Computed values

r2SCAN+rVV10 predicts that Y8BTe4S3 (R-3m, rhombohedral) has an energy above hull (E_hull) of 11 meV/atom, an atomisation energy per atom of 5.53 eV per atom, a DOS at EF of 0.29 per eV per atom, a band-structure Sommerfeld coefficient γ_band of 10.9 mJ/(mol K²), a ρ_calc of 5.59 g/cm³ and a formation energy per atom including spin-orbit coupling of -1.758 eV per atom.
PBEsol+DMFT predicts that Ti2Ag (I4/mmm, tetragonal) has a γel of 4.863 mJ/(mol K²).
r2SCAN+U predicts that FeVF6 (R-3, rhombohedral) has a phonon entropy at 50 K of 9.6 J/(mol K), a phonon entropy at 100 K of 42.4 J/(mol K), a phonon entropy at 200 K of 116.0 J/(mol K), a phonon entropy at 298 K of 176.8 J/(mol K), a phonon entropy at 600 K of 301.6 J/(mol K) and a phonon entropy at 1000 K of 400.8 J/(mol K).
PBEsol+DMFT gives Y2CoPtC (P4/mmm, tetragonal) a γel of 7.030 mJ/(mol K²).
PBEsol+DMFT predicts that GdCoC2 (Cc, monoclinic) (remark: doubtful: the k-mesh, or the interpolation on it, may be too coarse) has a γel of 3.084 mJ/(mol K²).
DFT (PBEsol) gives CaBaTi2O6 (Amm2) a lowest ω_opt(Γ) (< 0 if imaginary) of 98.39 1/cm, a one-third of the trace of the high-frequency dielectric tensor of 5.561, a Cp (300 K) of 198.9 J/(mol K), a third-law entropy at 298.15 K of 207.4 J/(mol K) and an isotropically averaged refractive index n(λ → ∞) of 2.358.
PET-MAD, anharmonic (SCPH), at 300 K, on a structure that the potential relaxed and DFT didn't predicts that Sc3NiSi3 (C2/m) (temperature: 300) has a SCPH atomic volume at room temperature using a machine learning interatomic potential of 16.89 Å³/atom and a lattice vibrational entropy at room temperature (SCPH, ML force field) of 174.3 J/(mol K).
DFT (r2SCAN) predicts that strontium zinc oxysulfide (SrZnOS) (Cmc2_1, orthorhombic) has a Cv (T = 50 K) of 22.8 J/(mol K), a Cv (T = 100 K) of 50.8 J/(mol K), a Cv (T = 200 K) of 78.0 J/(mol K), a Cv (T = 298 K) of 88.0 J/(mol K), a Cv (T = 600 K) of 96.4 J/(mol K) and a Cv (T = 1000 K) of 98.4 J/(mol K).
DFT (r2SCAN) gives cadmium metavanadate (CdV2O6) (C2/m, monoclinic) a phonon entropy at 50 K of 16.2 J/(mol K), a phonon entropy at 100 K of 52.2 J/(mol K), a phonon entropy at 200 K of 124.2 J/(mol K), a phonon entropy at 298 K of 183.6 J/(mol K), a phonon entropy at 600 K of 314.1 J/(mol K) and a phonon entropy at 1000 K of 421.2 J/(mol K).
r2SCAN, quasi-harmonic to first order, at constant pressure, with the electrons' part, if any gives Mn2TiO6 (P4_2/mnm, tetragonal) a r2SCAN-calculated heat capacity Cp at room temperature of 162.0 J/(mol K).
DFT (r2SCAN) gives HfCr2CP (Cmcm, orthorhombic) an energy above hull (E_hull) of 133 meV/atom, an atomisation energy per atom of 5.41 eV per atom, a DOS at EF of 0.42 per eV per atom, a band-structure Sommerfeld coefficient γ_band of 4.95 mJ/(mol K²), a ρ_calc of 8.69 g/cm³ and a formation energy per atom including spin-orbit coupling of -0.543 eV per atom.
PBEsol+DMFT gives Fe3Sn2 (R-3m, rhombohedral) (ε_[0001] = +2%, uniaxial) a γel of 127.60 mJ/(mol K²).
PBEsol+DMFT gives TiVIr6 (P-6m2) (at 5 GPa) a γel of 10.712 mJ/(mol K²).
DFT (r2SCAN) predicts that EuNpP2 (R-3m, rhombohedral) has an energy above hull (E_hull) of 0.0 meV/atom, an atomisation energy per atom of 4.83 eV per atom, a DOS at EF of 1.22 per eV per atom, a band-structure Sommerfeld coefficient γ_band of 11.48 mJ/(mol K²), a ρ_calc of 7.57 g/cm³ and a formation energy per atom including spin-orbit coupling of -1.500 eV per atom.
a learned potential, quasi-harmonic to first order, at constant pressure, without any electrons' part, on a structure that the potential relaxed and DFT didn't gives tetragonal pentamolybdenum trisilicide (Mo5Si3) a Cp at room temperature (MLIP) of 177.6 J/(mol K). Measurements on it find a heat capacity of 43.095 cal/(mol K) (298 K).
DFT (r2SCAN) predicts that Ba3Pa2PuN6 (C2/m, monoclinic) has an energy above hull (E_hull) of 0.0 meV/atom, an atomisation energy per atom of 5.67 eV per atom, a DOS at EF of 0.33 per eV per atom, a band-structure Sommerfeld coefficient γ_band of 9.5 mJ/(mol K²), a ρ_calc of 9.10 g/cm³ and a formation energy per atom including spin-orbit coupling of -1.452 eV per atom.